- Ti₂NbPt in P4₂/mmc, no. 131: r2SCAN magnetic moment per atom 0.0 μB/atom
- Sc4SnSe3 in Cmmm, -1.5% biaxial strain in the (010) plane: PBEsol mean atomic volume 20 Å^3/atom
- Cr₂SeSCl₂ in Pmm2, no. 25: r2SCAN + spin-orbit coupling orbital magnetic moment of selenium with spins along the a axis 0.004 μ_B
- AgAlS₂ in Pna2₁, no. 33, (010) slab, 15.7 Å thin film: r2SCAN conduction band minimum below the vacuum level 3.7 eV
- Bi4Ge3O12 in I-43d: HSE06, with r2SCAN's spin-orbit correction computed bandgap of the photodiode absorber 4.49 eV
- InAsSe₃ in C2/m, no. 12, In-site Sn: HSE06 ε(+1/0) − Ev 0.83 eV, Ec − ε(+1/0) 0.05 eV
- TaNi₁₂Si₃ in P4/mmm, no. 123: r2SCAN Ta 5d PDOS per atom integrated over occupied states 4.1, DOS-weighted average of E − EF over occupied Ta 5d states -4.08 eV, Ni 3d PDOS per atom integrated over occupied states 8.9, DOS-weighted average of E − EF over occupied Ni 3d states -2.43 eV, Si 3p PDOS per atom integrated over occupied states 3.0, DOS-weighted average of E − EF over occupied Si 3p states -5.24 eV
- BaSrTa₂O₇ in Immm, no. 71: HSE06 computed energy gap 3.8 eV
- TiAlPt₁₀P₂ in I4/mmm, no. 139: PBEsol formation enthalpy -0.7 eV/atom
- K₂GeBr₄ in C2/m, no. 12: HSE06 computed energy gap 3.1 eV
- RbZnBP₂O₈ in P-1, no. 2, free carriers (electrons): HSE06 + spin-orbit coupling Seebeck coefficient (1e+18 cm⁻³ doping, 600 K) -506 μV K⁻¹, Seebeck coefficient (1e+19 cm⁻³ doping, 600 K) -310 μV K⁻¹, Seebeck coefficient (1e+20 cm⁻³ doping, 600 K) -133 μV K⁻¹
- Mg₃Au₄Ga in P4/mmm, no. 123: MACE-MPA-0 (machine-learned potential) formation enthalpy -0.5 eV/atom
- m-HfO₂, Hf-site Sn next to an interstitial F atom: HSE06 (remark: Sn_Hf–F_i can rearrange into a lower defect; shallow levels aren't counted) lowest stable charge state q_min -3 e
- Cs₃Pr₂PmSe₆ in C2/m, no. 12: r2SCAN+rVV10 (remark: 4f levels left out) ΔE_hull 2 meV atom⁻¹, calculated density 5.23 g cm⁻³
- HfTi₂Ni₄Sb₄ in I-42m, no. 121: r2SCAN shifted to the HSE06 gap n(0) 4.23, ε∞ 17.9, real refractive index (589 nm) 5.01, optical birefringence (λ → ∞) 0.021, birefringence at 589 nm 0.307, direct optical absorption onset E_onset at 1 μm⁻¹ 1.47 eV
- RbAlF₄ in P4/mmm, no. 123: r2SCAN principal EFG component Vzz at the Rb site 1.17 ×10²¹ V/m², Rb quadrupolar asymmetry parameter ηQ 0.00, magnitude of the Rb quadrupole coupling constant 3.76 MHz, highest nuclear quadrupole resonance frequency of rubidium 1.88 MHz, principal EFG component Vzz at the Al site -2.65 ×10²¹ V/m², Al quadrupolar asymmetry parameter ηQ 0.00